r2SCAN+rVV10 run on RhPS4 (space group P-1, No. 2) finished: bulk modulus = 22 GPa
r2SCAN+U run on Ta2CrO6 (space group P2_1/c, No. 14) finished: splitting between the top valence band and the next same-spin band = 1.60 eV
DD-RSH-CAM run on rutile TiO2 (space group P42/mnm), Pd on Ti's site (remark: further charges may be stable) finished: ZPL energy for electron capture by the 0 charge state = 2.04 eV, E_rel (e⁻ capture at q = 0) = 1.09 eV, mean energy of the phonons coupled to electron capture by a center of charge 0 = 82 meV, S (Huang–Rhys, lower bound) for e⁻ capture at q = 0 = 13.2, classical barrier height Eb for radiationless electron capture at defect charge 0 = 0.21 eV, vertical emission energy for radiative electron capture by the 0 state = 0.95 eV
DFT-r2SCAN run on WTi2VC4 (space group R3m) finished: average volume per atom = 9.9 Å³ per atom
r2SCAN+rVV10 run on K2Pb3C3O9F2 (space group P6_3/mmc, No. 194) finished: E(VB) − E(VB−1) = 0.00 eV
PBEsol+D3(BJ) run on BiSCl (bismuth sulfochloride) (space group Pnma, No. 62), keeping the BiSBr lattice finished: direction-averaged hole mass mh (harmonic mean) = 0.889 mₑ
DFT (LDA) run on Pd4SiGe3 (space group Pmm2, No. 25) finished: formation enthalpy = 0.44 eV/atom
r2SCAN+U on a learned potential's paths run on CrYTeO6 (space group P-31c, No. 163), Y vacancy diffusion, ion charge: 3, path: the easiest finished: migration energy barrier = 3.65 eV
DFT-r2SCAN run on Pb2Cd2CaSr (space group P3m1, No. 156) finished: magnitude of e²qQ/h at the Ca site = 0.106 MHz, highest pure quadrupole resonance frequency of calcium = 0.023 MHz
DFT-r2SCAN run on SrAl2S4 (strontium thioaluminate) (space group Fddd, No. 70), (011) face, outermost layer S, subsurface 2 S and S finished: surface energy averaged over both terminations = 0.49 J m⁻², occupied surface-state level above the bulk VBM = 0.85 eV, half the trace of the mean surface stress tensor (tensile positive) = 0.7 N/m
a learned potential, on a structure that the potential relaxed and DFT didn't run on Zr3TiMnRuO (space group F-43m) finished: MLIP-relaxed volume (no DFT relaxation) = 15.64 Å³ per atom, MLIP formation energy (MLIP-relaxed structure, no DFT relaxation) = -1.111 eV/atom, ΔE_MLIP vs. competing phases (MLIP-relaxed, not DFT-relaxed) = 22 meV per atom
DFT-HSE06 run on UBa3Li2O6 (space group C2/m, No. 12) finished: calculated band gap Eg = 0.00 eV
r2SCAN+rVV10 run on Cs3KAu2As2 (space group Pm) finished: number of 5p electrons per cesium atom in filled states = 6.0, centroid of the occupied Cs 5p PDOS (E_VBM = 0) = -9.82 eV, number of 3p electrons per potassium atom in filled states = 6.0, centroid of the occupied K 3p PDOS (E_VBM = 0) = -15.34 eV, number of 5d electrons per gold atom in filled states = 9.7, centroid of the occupied Au 5d PDOS (E_VBM = 0) = -3.90 eV
DFT-r2SCAN run on Pt3TaCa2Ge4 (space group P-4m2, No. 115) finished: unscreened Drude plasma energy = 3.49 eV, lowest bare plasma energy over all polarisations = 1.23 eV, ħω of the lowest plasmon = 16.30 eV, −Re(ε)/Im(ε) at a wavelength of 633 nm = 0.02, fraction of incident sunlight absorbed by an opaque specimen = 44 %, luminous transmittance T_lum for a 10 nm thin film = 27 %
SevenNet-0 (machine-learned potential) run on PbCaLi4P2H2 (space group C2/m, No. 12), m/n superlattice, m = 2, n = 2 finished: average volume per atom = 15.8 Å³ per atom
DFT-r2SCAN run on IrRhMg2O8 (space group Cmmm, No. 65) finished: reflectance at 450 nm = 28 %, reflectance at 550 nm = 41 %, reflectance at 633 nm = 46 %, reflectance at 650 nm = 45 %
DFT-HSE06 run on KVPO4·H2O (space group Pmn2_1, No. 31) finished: calculated band gap Eg = 3.70 eV
PET-OMAD-S (machine-learned potential) run on AuGeAs2 (space group C2/m, No. 12) (remark: without LO-TO splitting) finished: highest phonon wavenumber at q = 0 (without LO–TO splitting) = 221 cm-1
DFT-HSE06 run on BiSbO4 (bismuth antimonate) (space group Pnna, No. 52) finished: calculated direct band gap = 4.28 eV, density ρ = 8.14 g/cc, energy relative to competing phases = -68 meV per atom
DFT-r2SCAN run on PaLi4S4 (space group C2/m, No. 12) finished: average volume per atom = 22.6 Å³ per atom
r2SCAN shifted to the HSE06 gap run on ThOTe (thorium oxytelluride) (space group P4/nmm, No. 129) finished: calculated energy difference ΔE (absorption onset minus band gap) = 0.25 eV, direct absorption edge (α = 10 μm⁻¹) = 2.56 eV, direct contribution to the absorption coefficient at 589 nm = 7.2 per μm, ideal solar cell efficiency for a 0.5 μm thick absorber with direct absorption only = 24.4 %
r2SCAN with HSE06 band edges run on K4(H2P2O7)2·H2O (space group C2/c, No. 15), Cl-for-O substitution, lattice site 4e (0, 0.5, 0.25), growth environment where the defect forms most readily finished: ΔHf (EF = E_VBM + Eg/2) = 1.28 eV
r2SCAN+rVV10 run on CdTlBr2Cl (space group P4/mmm, No. 123) finished: magnitude of e²qQ/h at the Br site = 161 MHz, highest pure quadrupole resonance frequency of bromine = 80.8 MHz, chlorine electric field gradient (Vzz) = 12.9 ×10²¹ V/m², asymmetry parameter of the electric field gradient at Cl = 0.00, magnitude of e²qQ/h at the Cl site = 25.6 MHz, highest pure quadrupole resonance frequency of chlorine = 12.8 MHz
TPSS run on TaZr3C2N2 (space group R-3m, No. 166) finished: density of electronic states g(E) within roughly 0.2 eV on either side of the Fermi level = 0.298 states/eV per atom